DFT results

| Compound | Symmetry | Case | expt. | Theory | Remark | Elastic-constant Debye temperature TD [K] |
|---|---|---|---|---|---|---|
| Ba2ScAgO4 (barium scandium silver oxide) | P4/mmm | - | - | DFT-PBEsol | - | 316.0 |
| MnRhCoGa intermetallic | F-43m | - | - | DFT-r2SCAN | - | 439.4 |
| Ru3Co5 intermetallic | Pmm2 | - | - | MACE-MPA-0 (machine-learned potential) | - | 477.3 |
| CdGa2S2Se2 | P1 | on the lattice of MnGa2S2Se2 | - | DFT-r2SCAN | - | 255.7 |
| ZrNbAlC | P-3m1 | - | - | SevenNet-0 (machine-learned potential) | - | 385.1 |
| YAuOSe | Cmme | - | - | DFT-PBEsol | - | 270.0 |
| Ga3InAs2Sb2 | Pmm2 | - | - | PET-OMAD-S (machine-learned potential) | - | 244.9 |
| Ga6PAs5 | C2 | - | - | PET-OMat-S (machine-learned potential) | - | 330.9 |
| Li2MgGeS2Se2 | C2 | - | - | DFT-PBEsol | - | 265.2 |
| In2Al2PAs3 | P-4m2 | - | - | DFT-PBEsol | - | 312.5 |
| YAgSn2S4 (yttrium silver tin sulfide) | P2/m | - | - | DFT (LDA) | - | 277.5 |
| RbCu2Cl2I | P21/m | - | - | SevenNet-l3i5 (machine-learned potential) | doubtful: it relaxed to a cell whose proportions differ from the given one's by over 8% | 102.5 |
| Zr2CuSn intermetallic | P4/mmm | - | - | HSE12s | - | 285.4 |
| CsInO2 (cesium indium oxide) | R-3m | - | - | PBEsol+D3 | - | 337.1 |
| NaSr2InI6 (sodium strontium indium iodide) | R3 | - | - | DFT-PBEsol | - | 94.19 |
| MgSi (magnesium silicide) | Pnma | - | - | DFT-PBEsol | - | 448.1 |
| K4H3Br | Pmmm | - | - | DFT-PBEsol | - | 248.7 |
| TaTiRu6 | Pmm2 | - | - | SevenNet-0 (machine-learned potential) | - | 222.0 |
| CsHgFCl2 | P21/m | - | - | DFT-PBEsol | - | 117.9 |
| Cs2AgCl (cesium silver chloride) | R3m | - | - | DFT-PBEsol | - | 96.70 |
| Hf2TaRu intermetallic | P4/mmm | - | - | DFT-PBEsol | - | 292.8 |
| Mn3Co4 intermetallic | I4mm | - | - | MEAM (force field) | - | 307.6 |
| MgMnCoPt intermetallic | F-43m | - | - | DFT-PBEsol | - | 363.7 |
| InGa2Al2Sb5 (indium gallium aluminum antimonide) | I-4m2 | - | - | DFT-PBEsol | - | 249.0 |
| Sr2AlTe4 (strontium aluminum telluride) | P21/m | - | - | PET-OMAD-S (machine-learned potential) | - | 179.0 |
| BaAg2HfS4 (barium silver hafnium sulfide) | I222 | - | - | PET-OMat-S+D3(BJ) (machine-learned potential) | - | 163.3 |
| NbWAl intermetallic | Imma | - | - | DFT-PBEsol | - | 383.5 |
| W2Ta3 | C2/m | - | Ta0.60W0.40 (alloy, A2 (bcc), Im-3m): Debye temperature = 291 K (calorimetric, low-temperature limit) | DFT-HSE06 | - | 266.2 |
| MgCuAgSnTe4 | P222 | 1 + 1 superlattice | - | PET-MAD-S 1.6 (machine-learned potential) | - | 175.2 |
| InCu2Ga3O6 (indium copper gallium oxide) | C2/m | - | - | MACE-MPA-0 (machine-learned potential) | - | 413.7 |
| PdPtSi2 | Pmc21 | - | - | DFT-r2SCAN | - | 372.9 |
| Sc2In3YN6 (scandium indium yttrium nitride) | C2/m | - | - | DFT-PBEsol | - | 550.4 |